Calculated properties

hybrid DFT (HSE06) predicts that LaPtGe₂As (space group No. 107) has a cell volume of 203.5 Å³ and a number of formula units Z of 2.
PET-MAD-S 1.6 (machine-learned potential) gives InSbAl₂As₄ (space group No. 6) a cell volume (Z = 1) of 212.1 Å³.
DFT (PBEsol) predicts that GeSi₂O₆ (space group No. 21) has a cell volume of 267.6 Å³ and a number of formula units Z of 2.
DFT (r2SCAN) predicts that CaAuAs (space group No. 63) has a cell volume (Z = 4) of 268.4 Å³.
DFT (r2SCAN) predicts that PtPdGe₂ (space group No. 26) has a cell volume (8 atoms) of 130.5 Å³.
DFT (r2SCAN) gives α-Sn (space group No. 227) a cell volume (8 atoms) of 282.9 Å³.
DFT (PBEsol) gives ordered In₀.₄Ga₀.₆As₀.₂Sb₀.₈ (space group No. 44) a cell volume (20 atoms) of 592.8 Å³.
DFT (r2SCAN) gives NdMg4Pt3In (space group Amm2) a cell volume of 363.2 Å³ and a number of atoms in the cell of 18.
MACE-MPA-0+D3(BJ) (machine-learned potential) predicts that coesite (SiO₂) (space group No. 15) has a cell volume of 556.4 Å³ and a number of formula units Z of 16.
r2SCAN+rVV10 predicts that As₈Se₉ (space group No. 166) has a cell volume (hexagonal axes) of 1174 Å³, a number of atoms in the cell of 51 and a volume per atom of 23.02 Å³.
mBEEF gives Mo2InC (space group P-6m2) a cell volume (Z = 1) of 56.75 Å³ and a volume per atom of 14.19 Å³.
MACE-MPA-0 (machine-learned potential) predicts that NiPtBi3 (space group P21/m) has a cell volume of 241.0 Å³, a number of formula units Z of 2 and a volume per atom of 24.10 Å³.
DFT (r2SCAN) predicts that NbIn5Al (space group Cmcm) has a cell volume of 639.8 Å³ and a number of atoms in the cell of 28.
DFT (r2SCAN) predicts that Y2Pt3 (space group Immm) has a cell volume (Z = 2) of 206.8 Å³.
r2SCAN+rVV10 gives Rb2TcNCl5 (space group Pnma) a cell volume of 926.3 Å³ and a number of formula units Z of 4.
DFT (PBE) predicts that GeBiSbTe₄ (space group No. 3) has a cell volume of 474.7 Å³ and a number of formula units Z of 2.
hybrid DFT (HSE06) predicts that Sc₂TeO₆ (space group No. 149) has a cell volume (Z = 1) of 105.8 Å³.
DFT (PBEsol) gives alpha-WC a cell volume of 20.57 Å³ and a number of atoms in the cell of 2.
DFT (LDA) gives joséite-B (Bi₄Te₂S) a cell volume (hexagonal axes) of 643.6 Å³ and a number of formula units Z of 3.
r2SCAN+rVV10 gives RhNbO₄ (space group No. 109) a cell volume of 267.4 Å³ and a number of atoms in the cell of 24.
DFT (r2SCAN) gives BaCo2Ga9 (space group P6/mmm) a cell volume of 209.9 Å³, a number of atoms in the cell of 12 and a volume per atom of 17.49 Å³.
HSE06+D3 gives orthorhombic TlI a cell volume (8 atoms) of 296.2 Å³.
DFT (PBE) predicts that PbSn (space group No. 119) has a cell volume (4 atoms) of 123.7 Å³.
DFT (PBE) gives B₄PN₃ (space group No. 215) a cell volume of 59.17 Å³ and a number of formula units Z of 1.
DFT (r2SCAN) predicts that La₂AsH₃ (space group No. 12) has a cell volume of 412.8 Å³ and a number of formula units Z of 4.
rev-vdW-DF2 predicts that pilsenite (Bi4Te3) (space group R-3m) has a cell volume (hexagonal axes, 21 atoms) of 728.1 Å³.
r2SCAN+rVV10 predicts that RbSnVO₄ (space group No. 143) has a cell volume of 139.0 Å³ and a number of formula units Z of 1.
hybrid DFT (HSE06) gives Zr₃N₄ (space group No. 166) a cell volume (hexagonal axes) of 255.5 Å³ and a number of atoms in the cell of 21.
hybrid DFT (HSE06) gives Li₂PbTe₃ (space group No. 44) a cell volume of 400.7 Å³ and a number of formula units Z of 2.
r2SCAN+rVV10 gives C₁₄H₁₂N₂NiO₄ (space group No. 14) a cell volume of 605.9 Å³ and a number of atoms in the cell of 66.
r2SCAN0 predicts that yttrium aluminium monoclinic (Y₄Al₂O₉) has a cell volume of 804.6 Å³, a number of atoms in the cell of 60 and a volume per atom of 13.41 Å³.
DFT (LDA) predicts that Mg₂Zn₃STe₄ (space group No. 160) has a cell volume (hexagonal axes) of 838.9 Å³ and a number of formula units Z of 3.